Computed values

Within r2SCAN+U, F4PuTl [No. 123] is found to have a magnitude of ms(Pu) with SOC of 4.32 μB.